Calculated properties

Within RPBE, Cu$_{3}$Co (No. 221) is found to have a unit cell volume of 48.83 Å³, a number of formula units Z of 1 and a volume per atom of 12.21 Å³.
V$_{2}$MgB$_{6}$ (No. 191) was studied in GGA-PBEsol, where its volume of the unit cell equals 72.69 Å³ and its number of formula units Z equals 1.
Within r²SCAN, SnFe$_{8}$Hf$_{3}$ (No. 160) is found to have a conventional cell volume (hexagonal axes) of 519.8 Å³, a number of formula units Z of 3 and a volume per atom of 14.44 Å³.
ZnLa$_{2}$CaN (No. 123) was studied in r2SCAN+rVV10, where its volume of the unit cell equals 123.8 Å³ and its number of atoms in the cell equals 5.
TlK$_{4}$I$_{5}$ (No. 20) was studied in GGA-PBE, where its unit cell volume equals 1849 Å³, its number of formula units Z equals 4 and its volume per atom equals 46.22 Å³.
Within GGA-PBE, Ni$_{21}$Ti$_{2}$B$_{6}$ (No. 225) is found to have a unit cell volume of 1147 Å³, a number of atoms in the cell of 116 and a volume per atom of 9.890 Å³.
IrOS (P3m1) was studied in vdW-DF, where its unit cell volume (3 atoms) equals 47.09 Å³.
NbAlC$_{2}$ (No. 187) was studied in GGA-PBE, where its volume of the unit cell equals 49.73 Å³ and its number of formula units Z equals 1.
Within PBE0, ScSeH (No. 187) is found to have a unit cell volume of 41.32 Å³ and a number of formula units Z of 1.
Within r²SCAN, Nb$_{3}$TiTe$_{6}$ (No. 182) is found to have a volume of the unit cell of 512.6 Å³, a number of formula units Z of 2 and a volume per atom of 25.63 Å³.
GaSiSb (No. 164) was studied in r2SCAN+rVV10, where its conventional cell volume (6 atoms) equals 152.9 Å³.
Within PET-OMat (a learned potential that was trained on PBE), at its own relaxed structure and not DFT's, cubic Laves phase Ir$_{2}$Gd is found to have a cell volume (Z = 8) of 440.9 Å³.
Within PET-MAD-S 1.6 (machine-learned potential), Au$_{4}$CaP$_{2}$ (No. 136) is found to have a volume of the conventional unit cell (Z = 2) of 265.0 Å³.
Hg$_{3}$CuPd$_{5}$ (No. 107) was studied in r²SCAN, where its unit cell volume (18 atoms) equals 292.1 Å³.
Within r²SCAN, NiNbTa (No. 129) is found to have a unit cell volume of 92.86 Å³ and a number of formula units Z of 2.
Within GGA-PBE, Ca4P2O (I4/mmm) is found to have a unit cell volume of 306.3 Å³ and a number of atoms in the cell of 14.
In5Sb4Bi (R3m) was studied in PET-OMAD-S+D3(BJ) (machine-learned potential), where its volume of the conventional unit cell (hexagonal axes) equals 1019 Å³, its number of atoms in the cell equals 30 and its volume per atom equals 33.98 Å³.
GaAl2P3 (Imm2) was studied in PET-OMat-S (machine-learned potential), where its cell volume V (Z = 2) equals 250.6 Å³.
Within r²SCAN, IrNiO$_{4}$ (No. 65) is found to have a cell volume of 121.8 Å³, a number of atoms in the cell of 12 and a volume per atom of 10.15 Å³.
Within PBEsol+D3, gamma′-gallium(II) selenide is found to have a unit cell volume (hexagonal axes, 12 atoms) of 285.5 Å³ and a volume per atom of 23.79 Å³.
AgNaRaSiS$_{4}$ (No. 5) was studied in r²SCAN, where its volume of the unit cell equals 392.0 Å³ and its number of formula units Z equals 2.
zirconium(IV) sulfide (ZrS$_{2}$) (No. 137) was studied in PET-MAD-S 1.6 (machine-learned potential), where its unit cell volume (Z = 2) equals 126.7 Å³.
Within LDA, rock-salt TaC (Fm-3m) is found to have a unit cell volume of 85.81 Å³ and a number of formula units Z of 4.
Ca4CuNi (Pmn21) was studied in r²SCAN, where its cell volume (Z = 2) equals 356.5 Å³.